cubic YCd (Pm-3m) | PBEsol | α_V/3 (300 K) 11.96 10⁻⁶/K | average Grüneisen parameter at room temperature 1.389 | heat capacity C_p at room temperature 51.02 J/(mol K) | entropy at 298.15 K 91.98 J/(mol K)
cubic Ta3Co3Sb4 (I-43d), element: Sb | a learned potential, harmonic, on a structure that the potential relaxed and DFT didn't | ω_upper/ω_lower of the lowest phonon gap (MLIP, 1 if none) 1.07 | zero-point energy from a machine-learned potential 30.0 meV per atom | MLIP vibrational entropy S_vib at 298 K 352 J/(mol K) | centroid of the Sb partial VDOS from a machine-learned force field (MLFF) 155 cm⁻¹ | single-axis rms vibrational amplitude of antimony at 298 K with a machine learning interatomic potential 0.070 Å
orthorhombic LiNi2MnO4 (Cmmm) | a learned potential, quasi-harmonic to first order, at constant pressure, on a structure that the potential relaxed and DFT didn't | C_p at room temperature (MLIP) 160.0 J/(mol K)
D022 titanium trialuminide (TiAl3), at 1.5 GPa | PBEsol | lowest ω_opt(Γ) (< 0 if imaginary) 206.9 cm⁻¹ | α_V/3 (300 K) 9.981 10⁻⁶/K | basal-plane linear expansion coefficient α_⊥ at room temperature 10.02 10⁻⁶/K | α_c at room temperature 9.897 10⁻⁶/K | average Grüneisen parameter at room temperature 1.477 | heat capacity C_p at room temperature 89.36 J/(mol K); vs measured: TiAl3 (I4/mmm) at ambient pressure: linear thermal expansion coefficient 14 10⁻⁶/K; TiAl3 (I4/mmm) at ambient pressure: heat capacity 98.38 J/(mol K) (298 K)
Nb2SnC MAX phase (P63/mmc) | PET-OMAD, quasi-harmonic to first order, at constant pressure (on a structure that the potential relaxed and DFT didn't) | C_p at room temperature (MLIP) 85.2 J/(mol K)
A15 Ta3Au | PET-OMAD-S (machine-learned potential) | lowest ω_opt(Γ) (< 0 if imaginary) 71.47 cm⁻¹ | α_V/3 (300 K) 8.043 10⁻⁶/K | average Grüneisen parameter at room temperature 2.019 | heat capacity C_p at room temperature 98.60 J/(mol K) | entropy at 298.15 K 168.16 J/(mol K)
cubic Ti3InN4 (Pm-3m) | PBEsol | α_V/3 (300 K) 9.059 10⁻⁶/K | average Grüneisen parameter at room temperature 2.163 | heat capacity C_p at room temperature 162.56 J/(mol K) | entropy at 298.15 K 156.40 J/(mol K)
cubic perovskite caesium tin chloride (CsSnCl3), temperature: 300 | self-consistent phonons (a learned potential corrected by r2SCAN, on DFT's structure as the potential relaxed it when warm) | F_vib(300 K, SCPH, r2SCAN-corrected MLIP) -87.7 meV per atom | vibrational entropy at room temperature from SCPH with an r2SCAN-corrected machine-learning potential 257.5 J/(mol K) | dynamical stabilization temperature (SCPH, r2SCAN-corrected potential) 260 K
rocksalt potassium iodide (KI) | PBEsol | α_V/3 (300 K) 40.77 10⁻⁶/K | average Grüneisen parameter at room temperature 1.575 | heat capacity C_p at room temperature 52.12 J/(mol K) | entropy at 298.15 K 106.78 J/(mol K); vs measured: linear thermal expansion coefficient 40 10⁻⁶/K (300 K), Grüneisen parameter 1.63 (298 K, thermal expansion), heat capacity 52.93 J/(mol K) (298 K), standard entropy 106.3 J/(mol K) (298.15 K)
triclinic KInSn2Se6 (P1), element: K | PET-MAD, harmonic (on a structure that the potential relaxed and DFT didn't) | ω_upper/ω_lower of the lowest phonon gap (MLIP, 1 if none) 1.54 | zero-point energy from a machine-learned potential 22.7 meV per atom | MLIP vibrational entropy S_vib at 298 K 448 J/(mol K) | harmonic phonon heat capacity at 298 K calculated with a machine-learned potential 240 J/(mol K) | centroid of the K partial VDOS from a machine-learned force field (MLFF) 51 cm⁻¹
Ru2AlSb (Fm-3m), element: Sb | PBEsol, harmonic | top-to-bottom frequency ratio of the lowest-lying gap in the PBEsol phonon spectrum (1 when there is no gap) 1.13 | E_ZPE from PBEsol phonons 36.5 meV per atom | phonon entropy at 298 K calculated with the PBEsol functional 114.8 J/(mol K) | constant-volume heat capacity at 298 K (PBEsol, harmonic approximation) 92.0 J/(mol K) | PBEsol antimony phonon band center 169 cm⁻¹ | PBEsol rms displacement of Sb along one axis at 298 K 0.056 Å
NaInGeTe4 (I-4), element: In | PBEsol, harmonic | top-to-bottom frequency ratio of the lowest-lying gap in the PBEsol phonon spectrum (1 when there is no gap) 1.07 | E_ZPE from PBEsol phonons 20.4 meV per atom | phonon entropy at 298 K calculated with the PBEsol functional 330.4 J/(mol K) | constant-volume heat capacity at 298 K (PBEsol, harmonic approximation) 169.4 J/(mol K) | PBEsol indium phonon band center 106 cm⁻¹
cubic LiMgPtSn (F-43m), element: Pt | PBEsol, harmonic | top-to-bottom frequency ratio of the lowest-lying gap in the PBEsol phonon spectrum (1 when there is no gap) 1.13 | E_ZPE from PBEsol phonons 35.5 meV per atom | phonon entropy at 298 K calculated with the PBEsol functional 132.0 J/(mol K) | PBEsol platinum phonon band center 81 cm⁻¹ | PBEsol ⟨F⟩ of Pt 90 N/m | PBEsol rms displacement of Pt along one axis at 0 K 0.0355 Å
bcc elemental tantalum (Ta) | PBEsol | α_V/3 (300 K) 6.713 10⁻⁶/K | average Grüneisen parameter at room temperature 1.794 | heat capacity C_p at room temperature 25.42 J/(mol K) | entropy at 298.15 K 41.07 J/(mol K); vs measured: linear thermal expansion coefficient 6.3 10⁻⁶/K (bcc), Grüneisen parameter 1.68, heat capacity 25 J/(mol K) (bcc, 293 K), standard entropy 9.9 cal/(mol K) (bcc)
Ba2ScSbO6 (Fm-3m), element: Sb | PBEsol, harmonic | top-to-bottom frequency ratio of the lowest-lying gap in the PBEsol phonon spectrum (1 when there is no gap) 1.13 | E_ZPE from PBEsol phonons 56.2 meV per atom | phonon entropy at 298 K calculated with the PBEsol functional 230 J/(mol K) | PBEsol antimony phonon band center 241 cm⁻¹ | PBEsol ⟨F⟩ of Sb 540 N/m | PBEsol rms displacement of Sb along one axis at 0 K 0.0273 Å
trigonal InAl2N3 (P3m1) | PET-OMAD-S (machine-learned potential) | entropy at 298.15 K 89.34 J/(mol K)
rhombohedral tetraaluminium tricarbide (Al4C3), at 10 GPa | PBEsol | lowest ω_opt(Γ) (< 0 if imaginary) 166.0 cm⁻¹ | α_V/3 (300 K) 4.263 10⁻⁶/K | basal-plane linear expansion coefficient α_⊥ at room temperature 3.798 10⁻⁶/K | α_c at room temperature 5.193 10⁻⁶/K | average Grüneisen parameter at room temperature 1.073 | heat capacity C_p at room temperature 111.44 J/(mol K); vs measured: Al4C3 (R-3m) at ambient pressure: heat capacity 116.8 J/(mol K) (298 K)
monoclinic lithium magnesium germanate (Li2MgGeO4) (C2/m) | r2SCAN, harmonic, at constant volume | lattice specific heat at 298 K in the harmonic approximation (r2SCAN) 143.2 J/(mol K)
Hf2CN (P4/mmm) | PET-OMAD-S (machine-learned potential) | entropy at 298.15 K 83.40 J/(mol K)
trigonal NaHf2PS2 (P-3m1), temperature: 300 | self-consistent phonons (a learned potential corrected by PBEsol, on DFT's structure as the potential relaxed it when warm) | lattice vibrational contribution to the entropy at room temperature within SCPH on a PBEsol-corrected potential 178.8 J/(mol K) | onset temperature of dynamic stability by SCPH using a PBEsol-corrected machine-learning potential 0.0 K
trigonal VCuBe4 (P-3m1) | PBEsol, harmonic | top-to-bottom frequency ratio of the lowest-lying gap in the PBEsol phonon spectrum (1 when there is no gap) 1.01 | E_ZPE from PBEsol phonons 76.0 meV per atom | phonon entropy at 298 K calculated with the PBEsol functional 91.8 J/(mol K) | constant-volume heat capacity at 298 K (PBEsol, harmonic approximation) 107.4 J/(mol K)
rhombohedral Al2PAs (R3m) | PET-OMAD-S (machine-learned potential) | lowest ω_opt(Γ) (< 0 if imaginary) 80.83 cm⁻¹ | α_V/3 (300 K) 4.108 10⁻⁶/K | average Grüneisen parameter at room temperature 0.564 | heat capacity C_p at room temperature 86.08 J/(mol K) | entropy at 298.15 K 98.36 J/(mol K)
rhombohedral Zr2TiB6 (R-3m) | PBEsol | α_V/3 (300 K) 4.732 10⁻⁶/K | average Grüneisen parameter at room temperature 1.320 | heat capacity C_p at room temperature 141.48 J/(mol K) | entropy at 298.15 K 99.00 J/(mol K)
hexagonal NaRhGeO4 (P-6) | r2SCAN, quasi-harmonic to first order, at constant pressure, with the electrons' part, if any | constant-pressure heat capacity C_p at room temperature computed with the r2SCAN functional 130.9 J/(mol K)